Calculated properties

| formula | symmetry | case | functional | remark | result | experiment |
|---|---|---|---|---|---|---|
| trinickel silicide | Pm-3m | uniaxially strained by -2.4% along [110] | r2SCAN | doubtful | density of states N(E) averaged over approximately EF ± 0.2 eV 0.453 states/eV per atom | - |
| Al2PSb | R3m | - | PET-OMAD-S (machine-learned potential) | - | elastic tensor component C44 28.26 GPa; VRH Poisson's ratio 0.295; theoretical Vickers hardness (Hv, empirical model) 4.571 GPa; vL (polycrystal) 5.446 km/s; shear sound speed (polycrystalline) 2.938 km/s; Debye temperature from elastic constants 336.3 K | - |
| SiC: 4H-SiC with 3 O added, structure 8d37e5 | - | - | r2SCAN | - | energy relative to the starting structure -1.24 eV | - |
| Ag₂AuGe | F-43m | - | PBEsol | - | wavenumber of the lowest-lying optical phonon at the Brillouin zone centre (negative if imaginary) 91.82 1/cm | - |
| Hf₂ZrS₆ | - | neutral zirconium monovacancy (V_Zr) in a sheet, cell size N_atoms = 36 | PBEsol | - | height difference Δz between the highest and lowest atoms 3.933 angstrom; mean outward displacement of first-shell atoms from the defect site -0.300 angstrom; largest host-atom relaxation distance 0.776 angstrom | - |
| HfZrN2 | P4/nmm | - | PBEsol | - | wavenumber of the lowest-lying optical phonon at the Brillouin zone centre (negative if imaginary) 115.6 1/cm; ρph(300 K) in the ab plane 11.82 uOhm cm; c-axis electron-phonon resistivity at room temperature 13.58 uOhm cm; electron-phonon interaction constant lambda 0.699; electronic mean free path at room temperature 5.889 nm | - |
| Co₂RuSi₆ | P-3m1 | - | PBE | - | density of states N(E) averaged over approximately EF ± 0.2 eV 0.369 states/eV per atom | - |
| CaEuSnCl₆ | P-6 | - | r2SCAN+rVV10 | - | volume per atom 24 Å³/atom | - |
| AgFe₂O₄ | P-1 | - | r2SCAN | - | maximum local moment m_max 3.83 μ_B; saturation magnetisation μ_0M_s 0.00 T; energy of the lowest non-ferromagnetic order relative to the ferromagnetic state -145 meV per magnetic atom | - |
| PbF₃ | P1 | - | r2SCAN | - | mass density 7.42 g/cm^3; atomisation energy per atom 3.65 eV atom⁻¹ | - |
| KLaPt₂Sb₂ | Pmm2 | biaxially strained by -1.5% in the (001) plane | PBE | - | density of states N(E) averaged over approximately EF ± 0.2 eV 0.558 states/eV per atom; strain energy Es 3.123 meV atom⁻¹; mean in-plane normal stress in the tension-positive convention -1.227 GPa | - |
| BAlN₂ | Pmc2₁ | - | PET-OMat-S (machine-learned potential) | - | volume per atom 8 Å³/atom | - |
| NH₄Na₂I₃ | Imm2 | - | r2SCAN+rVV10 | - | mass density 3.24 g/cm^3; atomisation energy per atom 2.93 eV atom⁻¹ | - |
| K₂MgFeH₆ | Fm-3m | spin-restricted | r2SCAN | - | mass density 2.53 g/cm^3; atomisation energy per atom 2.36 eV atom⁻¹ | - |
| Cs₃Zr₂Cl₉ | R-3c | compare: mixture | RPBE | - | volume calculated with the RPBE functional 38.76 Å³/atom; energy of formation E_f at the RPBE level -1.912 eV atom⁻¹ | - |
| Ruddlesden-Popper strontium orthotitanate | I4/mmm | at 8 GPa | HSE06 | - | calculated lowest direct band-gap energy E_dir 3.713 eV | - |
| AcBr₂F | P6₃/mmc | - | r2SCAN+rVV10 | - | volume per atom 29 Å³/atom | - |
| YTaB4 | P6/mmm | - | r2SCAN, for the best-conducting or the mean polarisation | - | lowest plasmon resonance energy (max-conductivity or avg. polarization) 20.58 eV | - |
| LaScGe | I4/mmm | - | r2SCAN | - | mass density 5.45 g/cm^3; density of states at the Fermi level 0.51 per eV per atom | - |
| ScNi | Pm-3m | - | r2SCAN | - | mass density 5.53 g/cm^3; energy above the convex hull of competing phases -54 meV atom⁻¹; atomisation energy per atom 4.81 eV atom⁻¹; density of states at the Fermi level 0.65 per eV per atom | - |
| YCoN2 | I-42d | - | r2SCAN | - | magnetic moment 0.0 μB/atom | - |
| Cs₂CaScI₆ | Imm2 | - | r2SCAN+rVV10 | - | mass density 4.37 g/cm^3; energy above the convex hull of competing phases 8 meV atom⁻¹; atomisation energy per atom 3.34 eV atom⁻¹ | - |
| cubic silicon nitride | - | - | r2SCAN | - | mass density 4.03 g/cm^3; energy above the convex hull of competing phases 161 meV atom⁻¹; atomisation energy per atom 5.86 eV atom⁻¹ | density 4 g/cm³ (γ); Si3N4 (α, P31c): cohesive energy 3993.2 kJ/mol, or 5.9124 eV per atom |
| ScAlN₂ | P3m1 | biaxially strained by +2.4% in the (0001) plane | HSE06 | - | calculated lowest direct band-gap energy E_dir 4.037 eV | - |
| Hg₂FeWO₆ | P1 | - | r2SCAN+U | - | calculated energy band gap 1.9 eV | - |
| (SBr2)(POBr3) | P1 | - | r2SCAN+D4 | - | magnetic moment 0.0 μB/atom | - |
| rocksalt tin arsenide | - | uniaxially strained by +1% along [001] | SevenNet-0 (machine-learned potential) | - | volume per atom 25 Å³/atom | - |
| PaN₂ | Fm-3m | - | r2SCAN | - | volume per atom 13 Å³/atom | - |
| ZnSe with 10^17.7 sodium dopant atoms per cubic centimetre, synthesized at 1000 °C with the anion share set to 1 | - | - | VASP (PBEsol) | - | log10 of the hole concentration in cm⁻³ 18.29; log10 of the compensating charge density in e/cm³ 15.91; supersaturation Δμ -0.496 eV | - |
| KSbSe₂ | R-3m | - | HSE06 | - | calculated energy band gap 1.2 eV | - |
| Mn₂MoO₅ | I4₁/amd | - | r2SCAN+U | - | energy above the convex hull of competing phases 107 meV atom⁻¹ | - |
| Rb₂TaNbO₆ | Pmm2 | - | r2SCAN | - | mass density 5.54 g/cm^3; energy above the convex hull of competing phases 22 meV atom⁻¹; atomisation energy per atom 6.06 eV atom⁻¹ | - |